ordered Mg0.5Zn0.5O in P3m1, at 300 kelvin / DFT (r2SCAN) / median free path (heat carriers): 12 nm / median speed (heat carriers): 3.3 km/s / median lifetime (heat carriers): 3.5 ps
AcFN in C2/m / DFT (r2SCAN) / nearest neighbours (N–N): 1.46 Å / nearest neighbours (Ac–N): 2.47 Å / nearest neighbours (Ac–F): 2.61 Å
ordered K2ZnSn0.5Si0.5 in Amm2 / DFT (r2SCAN) / mean electron effective mass: 0.79 electron masses
MoNi2 in Cmcm / DFT (r2SCAN) / volume: 12.0 Å³ per atom
BaN4NiPu2 in Cmcm / DFT (r2SCAN) / mean Bader charge (Ba): 1.38 e / mean Bader charge (Ni): 0.63 e / mean Bader charge (Pu): 1.99 e / mean Bader charge (N): -1.50 e
Br9CsTi2 in P2/c / r²SCAN+rVV10 / quadrupole coupling size (Ti): 6.37 MHz / highest NQR line (Ti): 1.33 MHz
AgAl3CoPt in I4/mmm, fixed CoNiAgAl3 cell / PBEsol+SOC / net magnetic moment: 0.11 μB per atom
CSi2Y6 in P21/c / DFT (r2SCAN) / field gradient Vzz (Si): -1.99 ×10²¹ V/m² / field gradient's asymmetry (Si): 0.52 / field gradient Vzz (C): -0.58 ×10²¹ V/m² / field gradient's asymmetry (C): 0.75
SrZrN2(10-14) (R-3m) deposited on Tm2O2S(0001) (P-3m1) / r²SCAN+rVV10 / work of separation: 1.14 J/m² / shortest distance across: 2.29 Å / interface dipole: -1.27 eV
CuLa4O7 in C2/m / DFT (r2SCAN) / formation energy: -3.22 eV per atom
SrBiSb2 in P4/mmm / r²SCAN+rVV10 / unscreened plasma energy of free electrons: 7.01 eV / least unscreened plasma energy over polarisations: 6.63 eV / lowest plasmon: 13.51 eV / plasmonic quality −ε1/ε2 at 633 nm: 1.4 / sunlight absorbed by an opaque piece: 21 % / daylight through a 10 nm film: 25 %
Pt2SbSnSr in P4/nmm / DFT (r2SCAN) / density: 10.3 g/cm³
ordered BaZr0.5Ti0.5O3 in Fm-3m, n-type conduction / HSE06 + SOC / Seebeck coefficient at 300 K (doping 1e+18 per cm³): -594 μV/K / Seebeck coefficient at 300 K (doping 1e+19 per cm³): -397 μV/K / Seebeck coefficient at 300 K (doping 1e+20 per cm³): -212 μV/K / Seebeck coefficient at 300 K (doping 1e+21 per cm³): -77 μV/K
Au5Pd in P4/mmm / PET-OMat-S (machine-learned potential) / bulk modulus: 140 GPa
MoSeTe/BiI3 heterobilayer / r²SCAN+rVV10 with HSE06 band edges (remark: this method failed a lab check: barrier for holes) / hole barrier from the lower sheet into the upper: -1.800 eV
AsSc2Te in R-3m / DFT (r2SCAN) / states at the Fermi level: 0.47 per eV per atom